At the r2SCAN level, N4 Ti3 Zr1 (space group Pm-3m, cubic) shows a cell volume of 81.92 Å³ and a number of formula units Z of 1.

According to MACE-MPA-0 (machine-learned potential), Cr4 V1 Zr1 (space group F-43m, cubic) has a cell volume of 335.1 Å³ and a number of atoms in the cell of 24.

According to SCAN, Be1 Pb1 Sb2 (space group I-42d, tetragonal) has a cell volume of 461.0 Å³ and a number of atoms in the cell of 16.

At the PET-OMAD-S (machine-learned potential) level, ordered In0.5Al0.5P (space group P-4m2, tetragonal) shows a cell volume (8 atoms) of 182.3 Å³.

According to r2SCAN, Gd2 N2 O2 Th1 (space group R-3m, rhombohedral) has a cell volume (hexagonal axes) of 325.3 Å³ and a number of formula units Z of 3.

At the r2SCAN level, Ag1 Al1 Sc1 Sn1 (space group Pmmm, orthorhombic) shows a cell volume (4 atoms) of 77.56 Å³ and a volume per atom of 19.39 Å³.

At the r2SCAN level, La2 Pt1 Rh3 (space group R-3m, rhombohedral) shows a cell volume (hexagonal axes, 18 atoms) of 341.3 Å³.

At the PBEsol level, ordered TiSi0.25Ge0.75Te (space group I-42m, tetragonal) shows a cell volume of 451.0 Å³ and a number of atoms in the cell of 24.

According to HSE06, Mg5 O1 Se4 (space group I-4m2, tetragonal) has a cell volume of 441.6 Å³ and a number of atoms in the cell of 20.

At the r2SCAN level, Ge1 Hg1 O6 Te1 (space group P312, trigonal) shows a cell volume of 111.5 Å³ and a number of atoms in the cell of 9.

At the LDA level, rhombohedral perovskite potassium niobate shows a cell volume (hexagonal axes) of 186.4 Å³, a number of atoms in the cell of 15 and a volume per atom of 12.43 Å³.

According to PBEsol, Al2 C2 La5 Y1 (space group I4/mmm, tetragonal) has a cell volume (20 atoms) of 526.5 Å³.

According to PET-OMAD-S (machine-learned potential), Pb1 Si3 (space group C2/m, monoclinic) has a cell volume (Z = 4) of 385.9 Å³ and a volume per atom of 24.12 Å³.

According to LDA, Ge6 Na1 (space group Cmcm, orthorhombic) has a cell volume of 595.0 Å³, a number of atoms in the cell of 28 and a volume per atom of 21.25 Å³.

At the r2SCAN level, Ir3 Sn2 Zr2 (space group R3m, rhombohedral) shows a cell volume (hexagonal axes) of 399.2 Å³ and a number of atoms in the cell of 21.

According to PET-OMat-S (machine-learned potential), Si4 Ta3 Zr1 (space group Pmm2, orthorhombic) has a cell volume (8 atoms) of 133.5 Å³ and a volume per atom of 16.68 Å³.